Computed values

In5RuSc (P4/mmm)
functional: r2SCAN
reflectance (450 nm): 56 %
reflectance (550 nm): 52 %
reflectance (633 nm): 52 %
reflectance (650 nm): 52 %

GeZrF6 (Cmme)
functional: LDA
remark: doubtful
hole mass (harmonic mean over directions): 1.352 m_e